First-principles data

RaIn2Po4 [No. 97] / r2SCAN+rVV10 / total DOS at the Fermi energy calculated with SOC 0.003 per eV per atom
Y3P2Te [No. 194] / r2SCAN+rVV10 / total DOS at the Fermi energy calculated with SOC 0.23 per eV per atom
NiBi3 [No. 204] / r2SCAN+rVV10 / total DOS at the Fermi energy calculated with SOC 0.64 per eV per atom
Sc3ZrSb2 [P-4m2] / DFT-r2SCAN / total DOS at the Fermi energy calculated with SOC 0.70 per eV per atom
RbPa3S6 [No. 11] / r2SCAN+rVV10 / total DOS at the Fermi energy calculated with SOC 0.68 per eV per atom
HfMo3 [Immm] / DFT-r2SCAN / total DOS at the Fermi energy calculated with SOC 0.58 per eV per atom
Th2Cr2C3 [No. 12] / DFT-r2SCAN / total DOS at the Fermi energy calculated with SOC 0.43 per eV per atom
TaCoPd [Cmcm] / DFT-r2SCAN / total DOS at the Fermi energy calculated with SOC 0.45 per eV per atom
Ta2NbB4 [No. 71] / DFT-r2SCAN / total DOS at the Fermi energy calculated with SOC 0.25 per eV per atom / E_coh (SOC) 7.44 eV atom⁻¹
LiBaHgF6 [P312] / DFT-r2SCAN / total DOS at the Fermi energy calculated with SOC 0.80 per eV per atom
W2Co9Ni [No. 123] / DFT-r2SCAN / total DOS at the Fermi energy calculated with SOC 0.73 per eV per atom / E_coh (SOC) 4.98 eV atom⁻¹
Ba8IrPd3 [No. 21] / DFT-r2SCAN / total DOS at the Fermi energy calculated with SOC 0.57 per eV per atom
Sr2PdSn6 [No. 38] / DFT-r2SCAN / total DOS at the Fermi energy calculated with SOC 0.36 per eV per atom
Y3Pt2Al3 [Pnma] / DFT-r2SCAN / total DOS at the Fermi energy calculated with SOC 0.73 per eV per atom / E_coh (SOC) 5.15 eV atom⁻¹
Fe2Pd8Te [C2/m] / DFT-r2SCAN / total DOS at the Fermi energy calculated with SOC 0.61 per eV per atom
TiSbS2 [No. 166] / DFT-r2SCAN / total DOS at the Fermi energy calculated with SOC 0.47 per eV per atom
Ta4MnSi [No. 124] / DFT-r2SCAN / total DOS at the Fermi energy calculated with SOC 0.81 per eV per atom / E_coh (SOC) 6.61 eV atom⁻¹
MoPt2 [No. 71] / DFT-r2SCAN / total DOS at the Fermi energy calculated with SOC 0.60 per eV per atom
Ba2Sc2Sb2P [I4/mmm] / r2SCAN+rVV10 / total DOS at the Fermi energy calculated with SOC 0.81 per eV per atom
Y10Sn3Te3 [P-62m] / DFT-r2SCAN / total DOS at the Fermi energy calculated with SOC 0.54 per eV per atom
TiTa3Mn2 [No. 123] / DFT-r2SCAN / total DOS at the Fermi energy calculated with SOC 0.62 per eV per atom / E_coh (SOC) 5.67 eV atom⁻¹
La3PTe2 [Immm] / r2SCAN+rVV10 / total DOS at the Fermi energy calculated with SOC 0.48 per eV per atom
Ta2NbW3 [Cmmm] / DFT-r2SCAN / total DOS at the Fermi energy calculated with SOC 0.74 per eV per atom / E_coh (SOC) 7.44 eV atom⁻¹
Y6Fe2Sb [Immm] / DFT-r2SCAN / total DOS at the Fermi energy calculated with SOC 0.61 per eV per atom